Calculated properties

compound & symmetry & functional & result \\
\hline
C16H15NOS & Cc & r2SCAN+rVV10 shifted to the HSE06 gap & long-wavelength refractive index 1.78; electronic contribution to the dielectric constant 3.17; refractive index at 589 nm 1.82; long-wavelength Δn 0.098; birefringence value (Δn) at λ = 589 nm 0.111; Abbe coefficient 27 \\
Sn4SiSe6 & Cc & r2SCAN+rVV10 shifted to the HSE06 gap & long-wavelength refractive index 3.26; electronic contribution to the dielectric constant 10.6; refractive index at 589 nm 3.77; long-wavelength Δn 0.632; birefringence value (Δn) at λ = 589 nm 0.531; threshold energy for direct absorption of 1 per micrometer 1.61 eV \\
KScHBP2O9 & P-1, triclinic & r2SCAN shifted to the HSE06 gap & long-wavelength refractive index 1.60; electronic contribution to the dielectric constant 2.55; refractive index at 589 nm 1.61; long-wavelength Δn 0.017; birefringence value (Δn) at λ = 589 nm 0.019; Abbe coefficient 72 \\
CsAlP2Se6S & C2, monoclinic & r2SCAN+rVV10 shifted to the HSE06 gap & long-wavelength refractive index 2.40; electronic contribution to the dielectric constant 5.78; refractive index at 589 nm 2.60; long-wavelength Δn 0.193; birefringence value (Δn) at λ = 589 nm 0.291; threshold energy for direct absorption of 1 per micrometer 2.71 eV \\
MnReF6 & R-3 & r2SCAN+U shifted to the HSE06 gap & long-wavelength refractive index 1.58; electronic contribution to the dielectric constant 2.49; refractive index at 589 nm 1.60; long-wavelength Δn 0.015; birefringence value (Δn) at λ = 589 nm 0.017; Abbe coefficient 42 \\
AgAl(SO4)2 & C2/m, monoclinic & r2SCAN shifted to the HSE06 gap & long-wavelength refractive index 1.63; electronic contribution to the dielectric constant 2.67; refractive index at 589 nm 1.65; long-wavelength Δn 0.027; birefringence value (Δn) at λ = 589 nm 0.028; Abbe coefficient 83 \\
NiOsF6 & R-3 & r2SCAN+U shifted to the HSE06 gap & long-wavelength refractive index 1.69; electronic contribution to the dielectric constant 2.85; refractive index at 589 nm 1.73; long-wavelength Δn 0.038; birefringence value (Δn) at λ = 589 nm 0.054; threshold energy for direct absorption of 1 per micrometer 2.33 eV \\
Fr3Ni2F7 & I4/mmm, tetragonal & r2SCAN+U shifted to the HSE06 gap & long-wavelength refractive index 1.64; electronic contribution to the dielectric constant 2.69; refractive index at 589 nm 1.65; long-wavelength Δn 0.000; birefringence value (Δn) at λ = 589 nm 0.001; Abbe coefficient 68 \\
Li4Y3BiSe8 & R-3m, rhombohedral & r2SCAN shifted to the HSE06 gap + SOC & long-wavelength refractive index 2.68; electronic contribution to the dielectric constant 7.17; refractive index at 589 nm 2.99; long-wavelength Δn 0.121; birefringence value (Δn) at λ = 589 nm 0.181; threshold energy for direct absorption of 1 per micrometer 2.63 eV \\
LiTl2MnF6 & I4/mmm & r2SCAN+U shifted to the HSE06 gap & long-wavelength refractive index 1.79; electronic contribution to the dielectric constant 3.20; refractive index at 589 nm 1.82; long-wavelength Δn 0.069; birefringence value (Δn) at λ = 589 nm 0.077; Abbe coefficient 29 \\
Nb2SeSBr2 & Imm2, orthorhombic & r2SCAN shifted to the HSE06 gap & long-wavelength refractive index 3.05; electronic contribution to the dielectric constant 9.33; refractive index at 589 nm 2.05; long-wavelength Δn 0.213; birefringence value (Δn) at λ = 589 nm 1.274; threshold energy for direct absorption of 1 per micrometer 0.89 eV \\
La2FePtO6 & P-1 & r2SCAN+U shifted to the HSE06 gap & long-wavelength refractive index 2.45; electronic contribution to the dielectric constant 6.02; refractive index at 589 nm 2.72; long-wavelength Δn 0.089; birefringence value (Δn) at λ = 589 nm 0.230; threshold energy for direct absorption of 1 per micrometer 2.25 eV \\